crystal, space group, method, heat capacity at constant pressure at 300 K by PBEsol [J/(mol K)]
Li3CuO2, "Ibam, No. 72", "PBEsol, quasi-harmonic to first order, at constant pressure, with the electrons' part, if any", 119.4
antiperovskite Nd3PbN, "Pm-3m, No. 221", "PBEsol, quasi-harmonic to first order, at constant pressure, with the electrons' part, if any", 121.0